Computed values

CuHgInTe3 [No. 20] / r2SCAN+rVV10 / conventional cell volume (Z = 4) 754.1 Å³
CeEuCuTeSe2 [No. 63] / r2SCAN+rVV10 / cell volume V (24 atoms) 661.7 Å³ / volume per atom 27.57 Å³
CuWO3 [No. 167] / r²SCAN / unit cell volume (hexagonal axes, 30 atoms) 319.5 Å³ / volume per atom 10.65 Å³
BeAlON [No. 29] / r²SCAN / cell volume (Z = 4) 137.9 Å³
cubic K3Sb / r2SCAN+rVV10 / volume of the conventional unit cell (Z = 4) 589.0 Å³ / volume per atom 36.81 Å³
CsCl [P63/mmc] / MS2 / cell volume V (Z = 2) 210.3 Å³ / volume per atom 52.57 Å³
KSi2P3 [C2/c] / r2SCAN+D3 / unit cell volume 2124 Å³ / number of atoms in the cell 96
BaTiF6 [No. 225] / r²SCAN / cell volume (Z = 4) 712.1 Å³